With DFT-HSE06, we obtain for chromium disulfide (I-42d, #122) a largest spin moment on one atom of 2.589 μB.